With r2SCAN, we obtain for HfPt5Zn4 (P4/mmm) a hafnium 5d occupation number per atom of 3.0, a hafnium 5d band centre (filled states only, Fermi level at zero) of -3.39 eV, a platinum 5d occupation number per atom of 9.2, a platinum 5d band centre (filled states only, Fermi level at zero) of -3.66 eV, a zinc 3d occupation number per atom of 10 and a zinc 3d band centre (filled states only, Fermi level at zero) of -7.57 eV.

Calculations on holes in Bi₆O₈S (R3̄, rhombohedral) with HSE06 with spin–orbit coupling yield a thermoelectric power (TEP) at 600 K with doping of 1e+18 per cubic centimetre of 757 μV/K, a thermoelectric power (TEP) at 600 K with doping of 1e+19 per cubic centimetre of 559 μV/K, a thermoelectric power (TEP) at 600 K with doping of 1e+20 per cubic centimetre of 362 μV/K and a thermoelectric power (TEP) at 600 K with doping of 1e+21 per cubic centimetre of 169 μV/K.

Calculations on La₃Ni₈Au (R3m, rhombohedral) with r2SCAN yield a magnetic moment per atom of 0.0 μB/atom.

With r2SCAN+rVV10, we obtain for aurivilliusite (Hg₂OI) a K/G of 4.75, a longitudinal wave velocity of 2.48 km/s, a shear-wave speed cs of 1.01 km/s, a vm of 1.14 km/s, a Debye temperature of 116 K and a glass limit of κ_lat of 0.29 W m⁻¹ K⁻¹.

With r2SCAN+rVV10 shifted to the HSE06 gap, we obtain for C₁₂H₁₄N₄O₆Zn (P1̄, triclinic) an E_onset (direct absorption, α = 1/μm) of 4.42 eV, a computed offset of the absorption onset above the band gap of 0.44 eV, an E_onset (direct absorption, α = 10/μm) of 5.05 eV, a direct contribution to the absorption coefficient at 589 nm of 0.00 per μm and an ideal solar conversion efficiency of a 0.5 micron thick PV cell without phonon-assisted absorption of 0.0 %.

With r2SCAN+U, we obtain for the (101) surface of BaCo(SeO3)2 (Pnma) (ending in Ba over 2 O) an energy of occupied surface states above the valence band maximum of 0.23 eV, an offset of the empty surface band minimum below the bulk CBM of 0.17 eV and a mean in-plane tensile surface stress of 0.1 N/m.

Calculations on Ni₃GaB (P6₃/mmc, hexagonal) with r2SCAN yield a bulk modulus B of 203 GPa.

With r2SCAN, we obtain for AlSiAsO₅ (P1̄, triclinic) a crystal density of 3.42 g/cm3 and a cohesive energy of 5.68 eV per atom.

Calculations on pyrochlore KOs₂O₆ with r2SCAN yield an ε2 at 3 eV excluding the intraband (Drude) term of 4.7 and an ε2 at 5 eV excluding the intraband (Drude) term of 2.7.

With DSH, we obtain for tetragonal SrMoO₄ (at 8 GPa) a computed direct gap Eg,dir of 6.789 eV.

With HSE06, we obtain for RhAuSb₄ (P2₁/c, monoclinic) a computed band gap with SOC of 0.00 eV.

With r2SCAN, we obtain for MgPt₃In₂ (P2/m, monoclinic) a g(EF) of 0.27 per eV per atom.

With HSE06 with spin–orbit coupling, we obtain for GaAs/In0.4375Al0.5625P on GaAs(001) a valence band lineup (GaAs measured from In₀.₄₃₇₅Al₀.₅₆₂₅P) of 0.803 eV, a computed Eg(GaAs) of 1.30 eV and a computed Eg(In₀.₄₃₇₅Al₀.₅₆₂₅P) of 2.18 eV.

Calculations on Ba₂MnZn₂As₂O₂ (I4/mmm, tetragonal) (+0.5% biaxial strain in the (001) plane) with HSE06 yield a cell volume per atom of 20 Å3/atom.

Calculations on the tetragonal CuAlS₂(110)/tetragonal CuGaS₂(110) heterointerface with r2SCAN+rVV10 yield a valence band lineup (CuAlS₂ measured from CuGaS₂) of -0.20 eV.

Calculations on Mg₁₄FeCrO₁₆ (Pmmm, orthorhombic) with r2SCAN+U yield an iron 3d occupation number per atom of 6.2, a barycentre of the filled part of the Fe 3d band referenced to the valence band edge Ev of -4.98 eV, a chromium 3d occupation number per atom of 4.5, a barycentre of the filled part of the Cr 3d band referenced to the valence band edge Ev of -2.69 eV, an oxygen 2p occupation number per atom of 5.5 and a barycentre of the filled part of the O 2p band referenced to the valence band edge Ev of -5.68 eV.

Calculations on ZrTiWTe6 (P-31m) with r2SCAN+rVV10 yield a cell volume per atom of 28 Å3/atom.

With r2SCAN, we obtain for Y₆Ag₅Al (Cmmm, orthorhombic) an E_form of -0.3 eV per atom.

Calculations on Sb2Te3 (R-3m) with PBEsol yield a crystal density of 6.60 g/cm3, an energy relative to competing phases of -31 meV per atom and a total DOS at the Fermi energy of 0.00 per eV per atom. In experiments on Sb2Te3 (R-3m), the density is 6.47 g/cm³ (trigonal).

With r2SCAN, we obtain for WN (Pm3̄m, cubic) an electron–phonon mass-enhancement parameter λ of 0.56, a proportion of the total e-ph coupling strength λ carried by the three lowest-lying branches of 31 %, a Tc of 2.4 K, a Tc (anisotropic) of 3.1 K, a critical temperature Tc estimated with McMillan's equation of 2.8 K and an Allen–Dynes Tc of 2.8 K.

With r2SCAN, we obtain for MgZr₂ (Cmcm, orthorhombic) a Drude plasma energy ħΩ_p of 2.60 eV, an rms band velocity at the Fermi level of 2.96 ×10⁵ m/s, an electrical resistivity times electron MFP of 23.6 ×10⁻¹⁶ Ω m², a lowest plasma frequency ωp of 1.84 eV, a largest principal plasma frequency of 3.02 eV and a ρ0λ along the best axis of 18.2 ×10⁻¹⁶ Ω m².

With r2SCAN, we obtain for CaC₂O₂N₂ (R3c, rhombohedral) a first-order pressure coefficient of the electronic gap of -66.8 meV/GPa, a computed band-gap deformation potential dE_g/d ln V of 4.28 eV, a computed direct band gap deformation potential ∂Eg,dir/∂ln V of 4.00 eV and an inverse volume compressibility of 64.0 GPa.

Calculations on YPt7Al4 (Immm) (no spin) with r2SCAN yield a cell volume per atom of 15 Å3/atom.

Calculations on PbCd3Cl8 (R-3m) with r2SCAN+rVV10 yield a main component Vzz of the EFG tensor at Pb of 10.4 ×10²¹ V/m², a lead electric field gradient (EFG) asymmetry parameter of 0.00, a main component Vzz of the EFG tensor at Cd of 3.54 ×10²¹ V/m² and a cadmium electric field gradient (EFG) asymmetry parameter of 0.59.

Calculations on Tl₂ZrBr₄Cl₂ (C2/m, monoclinic) with r2SCAN+rVV10 yield an average Bader volume of Tl of 31.2 Å³, an average Bader volume of Zr of 12.1 Å³, an average Bader volume of Br of 34.2 Å³ and an average Bader volume of Cl of 29.5 Å³.

Calculations on Ra2SrNpO6 (P21/c) with r2SCAN yield a cell volume per atom of 18 Å3/atom.

Calculations on Hf₃Pd₁₂In (P4/mmm, tetragonal) with r2SCAN yield a computed bandgap energy of 0.0 eV.

With BLYP, we obtain for PdAuSn₆ (R3̄, rhombohedral) a mean density of states in a window of roughly ±0.2 eV centred on EF of 0.448 states/eV per atom.

Calculations on NiZrSe₅ (Pmn2₁, orthorhombic) with HSE06+D3 (remark: the magnetic order is undecided) yield a largest local moment of 1.46 μ_B, a volume magnetization μ0M of 0.00 T and a magnetic energy difference ΔE = E_other − EFM (lowest-energy other order) of -28 meV per magnetic atom.

With r2SCAN, we obtain for a dilute Si solute in Cu3AsSe4 (I-42m) (remark: it replaces As; with a chemical potential of -0.28 eV for the replaced atom) an enthalpy of dissolution of the solute from its elemental form of -1.71 eV.

Calculations on the C-P pair (C_Si–P_Ge) in zinc blende SiGe (an ordered alloy) with HSE06 (remark: C_Si–P_Ge(0) can rearrange into a lower defect; C_Si(0) can rearrange into a lower defect) yield an Eb (C_Si⁰ + P_Ge⁺ + e⁻ ⇌ (C_Si–P_Ge)⁰, positive if bound) of 0.00 eV.

With r2SCAN, we obtain for Ag₇Ga₅ (C2/m, monoclinic) an ε2 at 0.5 eV excluding the intraband (Drude) term of 139, an ε2 at 0.75 eV excluding the intraband (Drude) term of 91, an ε2 at 1 eV excluding the intraband (Drude) term of 55, an ε2 at 1.25 eV excluding the intraband (Drude) term of 38, an ε2 at 1.5 eV excluding the intraband (Drude) term of 29 and an ε2 at 2 eV excluding the intraband (Drude) term of 20.